tetragonal Pt7Co (space group I4/mmm) by MACE-MPA-0 (machine-learned potential) (remark: not the ground state) -> cell volume V 243.9 Å³, number of formula units Z 2
K2FeO3 (space group C2/c) by r²SCAN+U -> cell volume V (Z = 4) 376.3 Å³, volume per atom 15.68 Å³
Ga5Si (space group P-1) by DFT (r2SCAN) -> cell volume V 1398 Å³, number of formula units Z 12
LiBeSb (space group P63mc) by DFT-PBEsol -> cell volume V 99.41 Å³, number of atoms in the cell 6
trigonal MgHgZn2Te4 (space group P3m1) by DFT (LDA) -> cell volume V 242.5 Å³, number of formula units Z 1, volume per atom 30.31 Å³
tetragonal Ru2CoCuAl8 (space group P4/mmm) by PET-OMat-S (machine-learned potential) -> cell volume V 197.1 Å³, number of atoms in the cell 12
monoclinic Cs4(HSeO4)2(H3AsO4)(SeO4) (space group P2_1) by DFT (r2SCAN) -> cell volume V (58 atoms) 981.9 Å³, volume per atom 16.93 Å³
hexagonal tin carbide (space group P6_3mc) by DFT (r2SCAN) -> cell volume V 128.5 Å³, number of formula units Z 4
hexagonal CaMg2S3O12 (space group P6_3/m) by DFT (r2SCAN) -> cell volume V 439.7 Å³, number of formula units Z 2, volume per atom 12.21 Å³
AlB2-type VB2 (space group P6/mmm) by DFT-PBEsol -> cell volume V 23.02 Å³, number of atoms in the cell 3
tetragonal NaMgH2 (space group P4/mmm) by DFT (r2SCAN) -> cell volume V 55.44 Å³, number of atoms in the cell 4
CuAgPtNiAl4 (space group Pmmm) by PET-OMat-S (machine-learned potential) -> cell volume V (8 atoms) 112.0 Å³, volume per atom 13.99 Å³
C15b ZrNi5 by B3LYP -> cell volume V 308.6 Å³, number of formula units Z 4, volume per atom 12.86 Å³
orthorhombic lead(II) oxide by HSE06+D3 -> cell volume V 160.6 Å³, number of atoms in the cell 8
rhombohedral KNaLiSb (space group R3m) by DFT (r2SCAN) -> cell volume V (hexagonal axes) 396.3 Å³, number of formula units Z 3, volume per atom 33.02 Å³
C14 NbCo2 (space group P63/mmc) by SevenNet-0 (machine-learned potential) -> cell volume V 153.8 Å³, number of atoms in the cell 12
monoclinic RbCdSnCl5 (space group C2/c) by r²SCAN+rVV10 -> cell volume V 1022 Å³, number of formula units Z 4
ThSe (space group Fm-3m) by DFT (r2SCAN) -> cell volume V 209.9 Å³, number of formula units Z 4, volume per atom 26.24 Å³
tetragonal CdCuTeF (space group P4/nmm) by HISS+SOC -> cell volume V 145.5 Å³, number of formula units Z 2, volume per atom 18.19 Å³
trigonal MgZn2Se3 (space group P3m1) by DFT (r2SCAN) -> cell volume V (6 atoms) 143.3 Å³
K2TiMoO6 (space group P4/mmm) by DFT (r2SCAN) -> cell volume V (Z = 1) 120.7 Å³
ilmenite-type magnesium metagermanate (space group R-3) by DFT (r2SCAN) -> cell volume V (hexagonal axes) 290.7 Å³, number of atoms in the cell 30
hexagonal MoAl5 (space group P6_322) by PET-MAD-S 1.6 (machine-learned potential) -> cell volume V 180.6 Å³, number of atoms in the cell 12
orthorhombic ordered Sr0.5Ca0.5NiAl3 (space group Amm2) by r²SCAN+rVV10 -> cell volume V 378.4 Å³, number of atoms in the cell 20
Ba2CaMg6Sb6 (space group P-31m) by PET-OMat-S (machine-learned potential) -> cell volume V 477.6 Å³, number of atoms in the cell 15
orthorhombic Si4GeSn3 (space group Cmm2) by DFT (LDA) -> cell volume V 389.6 Å³, number of formula units Z 2
tetragonal Rh4Pt2Sn2B (space group I4/mmm) by DFT (r2SCAN) -> cell volume V (Z = 2) 264.6 Å³, volume per atom 14.70 Å³
tetragonal CuSbN2 (space group I-42d) by PET-MAD-S 1.6 (machine-learned potential) -> cell volume V (Z = 4) 211.5 Å³
trigonal LiScZrTe4 (space group P3m1) by r²SCAN+rVV10 -> cell volume V 193.5 Å³, number of atoms in the cell 7, volume per atom 27.64 Å³
monoclinic ordered Zn0.5Cd0.5As2 (space group P2/m) by DFT (LDA) -> cell volume V (6 atoms) 116.5 Å³
cubic ordered Al0.25Ga0.75P (space group P-43m) by GFN1-xTB (tight binding) -> cell volume V (8 atoms) 177.7 Å³
tetragonal LiPd2Sn2 (space group P4/nmm) by DFT-PBEsol -> cell volume V 210.8 Å³, number of formula units Z 2